Computed values

We ran r²SCAN on Sc4GaC2Bi (P-6m2) and found that its gallium electric field gradient (V_zz) is -19.8 ×10²¹ V/m², its quadrupole asymmetry parameter for gallium is 0.00, its modulus of the gallium nuclear quadrupole coupling e²Qq/h is 81.9 MHz, its highest-frequency Ga NQR line is 41.0 MHz, its carbon electric field gradient (V_zz) is 0.51 ×10²¹ V/m² and its quadrupole asymmetry parameter for carbon is 0.00.
When Sm at the Cd position (SmCd) in AgCd2InSe4 (I-42m) (growth conditions giving the lowest defect formation energy) is calculated with r2SCAN+rVV10 with HSE06 band edges, the formation energy (charge +1, Fermi level at VBM) is 0.49 eV and the formation energy (charge 0, Fermi level at VBM) is 1.67 eV.
When AlB2NSb2 (P3m1) is calculated with HSE, the single-crystal elastic constant C33 is 281.5 GPa, the single-crystal elastic constant C44 is 59.88 GPa, the Poisson's ratio (Hill) is 0.221, the v_L (polycrystal) is 6.448 km/s, the polycrystalline shear wave velocity is 3.858 km/s and the θ_D from the mean sound velocity is 508.1 K.
When GdAgTe2 (P-421m) is calculated with r2SCAN+rVV10, the distance to the convex hull is 1 meV/atom, the cohesive energy of the solid is 4.18 eV per atom, the ρ is 7.25 g/cm3 and the E_form (SOC) is -1.052 eV per atom. When GdAgTe2 (tetragonal, GdAgTe2 type) is measured, the density is 7.02 g/cm³ (X-ray).
We ran vdW-DF on WSi2C3 (P3m1) and found that its near-Fermi-level density of states (DOS, window half-width ≈ 0.2 eV) is 0.273 states/eV per atom.
When Ta10AgAu (C2/m) is calculated with HSE, the E_f is 0.07 eV per atom.
We ran r2SCAN+rVV10 on the 193Ir Mössbauer spectrum of Ba2IrS (P21/m) and found that its Ir Mössbauer isomer shift with respect to iridium metal is 2.48 mm/s.
When the (011) surface of Ba3SnO (Imma) (ending in half a plane of Ba over O and, on the other side, ending in half a plane of Ba over Ba2Sn) is calculated with r2SCAN+rVV10, the average surface energy is 0.82 J m⁻² and the average tensile surface stress (τ_11 + τ_22)/2 is 0.2 N/m.
When Cu2CdO4 (I41/a) is calculated with HSE06 + SOC, the intrinsic thermopower at 900 K with a scattering rate proportional to the density of states is -925 uV/K.
When Mg2Co3Si (R-3m) is calculated with r²SCAN, the magnesium electric field gradient (V_zz) is -0.97 ×10²¹ V/m², the quadrupole asymmetry parameter for magnesium is 0.00, the modulus of the magnesium nuclear quadrupole coupling e²Qq/h is 4.68 MHz, the highest-frequency Mg NQR line is 1.40 MHz, the cobalt electric field gradient (V_zz) is -1.20 ×10²¹ V/m² and the quadrupole asymmetry parameter for cobalt is 0.45.
When YPt3Al5 (Pnma) is calculated with r²SCAN, the density of states at the Fermi energy is 0.31 per eV per atom.
We ran HSE on brookite (TiO2) and found that its E_f is -3.19 eV per atom. In the lab, it shows a formation enthalpy of -941.8 kJ/mol (brookite, 298 K).
When the (10-12) surface of Y5Ge3 (P63/mcm) is calculated with r²SCAN, the WF is 3.40 eV.
When Rh2InP (Pmmn) is calculated with r²SCAN, the bare Drude plasma energy is 5.26 eV, the lowest principal unscreened plasma frequency is 4.17 eV, the lowest plasmon frequency is 19.16 eV, the localized surface plasmon resonance quality factor −ε_1/ε_2 at 633 nm is 0.01 and the solar energy absorption of an opaque layer is 45 %.
When BaPtZn3 (Imma) is calculated with r²SCAN, the distance between the nearest platinum and zinc atoms is 2.48 Å and the distance between the nearest barium and zinc atoms is 3.48 Å.
We ran r2SCAN + SOC on C32H28CaO14PbS4 (C2/m) and found that its valence-band spin splitting Δ_v is 0.00 meV, its valence-band spin-splitting coefficient α is 0.00 eV Å, its energy separation of the spin-split conduction bands is 0.00 meV and its conduction band spin splitting parameter α_c is 0.00 eV Å.